Computed values

1. CaNbSi2O7 (space group #5): HSE06 optical dielectric constant 3.26, RI 1.81, n_max − n_min 0.031, normal-incidence reflectivity from ε_∞ 0.082, α_el 13.7 Å³ per formula unit
2. Ca3UO6 (space group P21/c): r²SCAN optical dielectric constant 3.87, ionic contribution to the dielectric constant 16.6, RI 1.97, n_max − n_min 0.035, normal-incidence reflectivity from ε_∞ 0.106, α_el 16.5 Å³ per formula unit
3. LiMnP3O9 (space group #19): HSE06 optical dielectric constant 2.60, RI 1.61, n_max − n_min 0.011, normal-incidence reflectivity from ε_∞ 0.055, α_el 13.4 Å³ per formula unit
4. KPrS2 (potassium praseodymium sulfide) (space group #166): r²SCAN and r²SCAN+rVV10 optical dielectric constant 4.58, ionic contribution to the dielectric constant 7.53, RI 2.14, n_max − n_min 0.288, normal-incidence reflectivity from ε_∞ 0.132, α_el 14.5 Å³ per formula unit
5. LiMgAl3H12 (lithium magnesium aluminum hydride) (space group #14): HSE06 optical dielectric constant 2.79, RI 1.67, n_max − n_min 0.006, normal-incidence reflectivity from ε_∞ 0.063, α_el 18.6 Å³ per formula unit
6. Na2Mg(SO3)2·2H2O (space group #2): r²SCAN and r²SCAN+rVV10 optical dielectric constant 2.41, ionic contribution to the dielectric constant 2.61, RI 1.55, n_max − n_min 0.101, normal-incidence reflectivity from ε_∞ 0.047, α_el 14.4 Å³ per formula unit
7. Ca3GaAs3 (calcium gallium arsenide) (space group #62): r²SCAN optical dielectric constant 9.44, ionic contribution to the dielectric constant 8.82, RI 3.07, n_max − n_min 0.187, normal-incidence reflectivity from ε_∞ 0.259, α_el 30.3 Å³ per formula unit
8. YAgOSe (space group #129): HSE06 optical dielectric constant 6.49, RI 2.55, n_max − n_min 0.073, normal-incidence reflectivity from ε_∞ 0.190, α_el 11.3 Å³ per formula unit
9. Sr4Ti3IrO12 (strontium titanium iridium oxide) (space group #83): HSE06 optical dielectric constant 5.82, RI 2.41, n_max − n_min 0.123, normal-incidence reflectivity from ε_∞ 0.171, α_el 35.3 Å³ per formula unit
10. Sr2V3O8(OH) (space group #11): r²SCAN+U and HSE06 (remark: has imaginary modes) optical dielectric constant 3.64, RI 1.91, n_max − n_min 0.080, normal-incidence reflectivity from ε_∞ 0.097, α_el 21.2 Å³ per formula unit, highest polar longitudinal optical phonon frequency 3165 cm-1
11. BiCu2O2(AsO4) (space group #62): r²SCAN and HSE06 optical dielectric constant 4.38, RI 2.09, n_max − n_min 0.116, normal-incidence reflectivity from ε_∞ 0.125, α_el 15.7 Å³ per formula unit, highest polar longitudinal optical phonon frequency 905 cm-1
12. Ca4ZnCoSi4O14 (space group P-4): HSE06 optical dielectric constant 2.81, RI 1.68, n_max − n_min 0.015, normal-incidence reflectivity from ε_∞ 0.064, α_el 27.4 Å³ per formula unit
13. Ba3CaRuO6 (space group R-3c): HSE06 optical dielectric constant 4.31, RI 2.08, n_max − n_min 0.033, normal-incidence reflectivity from ε_∞ 0.122, α_el 22.3 Å³ per formula unit
14. LiZnBO3 (space group #2): r²SCAN (remark: has imaginary modes) optical dielectric constant 2.93, RI 1.71, n_max − n_min 0.082, normal-incidence reflectivity from ε_∞ 0.069, α_el 5.51 Å³ per formula unit, highest polar longitudinal optical phonon frequency 1398 cm-1
15. Al2BiP (space group I-42d): r²SCAN and r²SCAN+rVV10 optical dielectric constant 10.6, ionic contribution to the dielectric constant 2.11, RI 3.26, n_max − n_min 0.001, normal-incidence reflectivity from ε_∞ 0.281, α_el 18.5 Å³ per formula unit
16. LaFeIrO6 (lanthanum iron iridium oxide) (space group #149): HSE06 optical dielectric constant 6.21, RI 2.49, n_max − n_min 0.409, normal-incidence reflectivity from ε_∞ 0.182, α_el 18.2 Å³ per formula unit